[PBE] hcp silver: cell volume (2 atoms) = 36.21 Å³
[r2SCAN] HfTaCSb [No. 187]: conventional cell volume = 132.1 Å³, number of formula units Z = 2, volume per atom = 16.51 Å³
[LDA] AlBAs2 [Amm2]: volume of the unit cell = 417.5 Å³, number of formula units Z = 6, volume per atom = 17.40 Å³
[SevenNet-0 (machine-learned potential)] CdTlP3O6 [No. 146]: unit cell volume (hexagonal axes) = 597.1 Å³, number of atoms in the cell = 33, volume per atom = 18.09 Å³
[MACE-MPA-0+D3(BJ) (machine-learned potential)] RuAg2O5 [No. 107]: unit cell volume (Z = 2) = 237.3 Å³, volume per atom = 14.83 Å³
[r2SCAN+rVV10] ZnPuCl6 [P-31m]: cell volume V (Z = 1) = 216.0 Å³
[HSE06] Y2CuFeO5 [No. 31]: cell volume V = 247.1 Å³, number of atoms in the cell = 18
[r2SCAN+rVV10] C17H16N2 [No. 80]: unit cell volume = 1394 Å³, number of atoms in the cell = 140
[SevenNet-l3i5 (machine-learned potential)] ScPdGa [No. 194]: volume of the unit cell (6 atoms) = 104.9 Å³, volume per atom = 17.49 Å³
[SCAN] MgLi2SiTe4 [I-42m]: unit cell volume (Z = 2) = 483.3 Å³
[LDA] Pd4S (tetrapalladium sulfide) [No. 114]: conventional cell volume = 141.2 Å³, number of atoms in the cell = 10
[r2SCAN+rVV10] SbTeI (antimony telluroiodide) [No. 156]: cell volume (Z = 1) = 109.2 Å³
[HSE06] TiMoSi4C6 [No. 25]: unit-cell volume (Z = 1) = 133.3 Å³
[r2SCAN] Pr2Ni3Ge5 [No. 72]: cell volume = 690.8 Å³, number of formula units Z = 4, volume per atom = 17.27 Å³
[r2SCAN] NbAuAl [P4122]: unit cell volume = 197.5 Å³, number of atoms in the cell = 12, volume per atom = 16.46 Å³
[PBEsol] HfTaPt6 [P63/mmc]: unit cell volume = 249.6 Å³, number of formula units Z = 2, volume per atom = 15.60 Å³
[AM05] SrPd4O8 [No. 166]: cell volume (hexagonal axes) = 583.2 Å³, number of formula units Z = 3
[LDA] Ge4Se2STe [Cmmm]: volume of the unit cell = 340.1 Å³, number of atoms in the cell = 16
[r2SCAN] BaLa2O4 [No. 10]: unit-cell volume (7 atoms) = 148.6 Å³
[PET-OMAD-S (machine-learned potential)] θ-Al2Cu: conventional cell volume (Z = 4) = 173.5 Å³
[SevenNet-l3i5 (machine-learned potential)] Sr3AlO [Pm-3m]: unit cell volume (5 atoms) = 140.6 Å³
[r2SCAN] CsCuZrSe2S [Cmcm]: conventional cell volume (24 atoms) = 619.2 Å³
[HSE06+D3(BJ)] HfTi2Te6 [P-31m]: unit-cell volume = 231.8 Å³, number of atoms in the cell = 9, volume per atom = 25.76 Å³
[r2SCAN+D4] LuSBr [No. 59]: conventional cell volume = 169.3 Å³, number of formula units Z = 2, volume per atom = 28.21 Å³
[PBEsol] Cd7Se4Te3 [R3m]: volume of the unit cell (hexagonal axes, Z = 3) = 1019 Å³
[r2SCAN] AlVBPO8 [No. 3]: cell volume V = 165.0 Å³, number of formula units Z = 1
[optB88-vdW] inverse spinel iron orthotitanate [No. 74]: unit-cell volume = 299.6 Å³, number of atoms in the cell = 28
[MACE-MPA-0 (machine-learned potential)] Fe9Al2Ga [No. 164]: unit cell volume (12 atoms) = 143.8 Å³
[r2SCAN] BaCuPO4 [I-4]: unit cell volume = 230.3 Å³, number of atoms in the cell = 14
[r2SCAN] Lu3Be2Si4 [No. 12]: unit cell volume = 297.0 Å³, number of formula units Z = 2
[SOGGA] GaB2NSb2 [No. 156]: unit cell volume = 95.76 Å³, number of formula units Z = 1
[SevenNet-l3i5 (machine-learned potential)] YRuSn3 [No. 107] (remark: doubtful: it relaxed to a cell whose proportions differ from the given one's by over 8%): unit-cell volume = 259.6 Å³, number of formula units Z = 2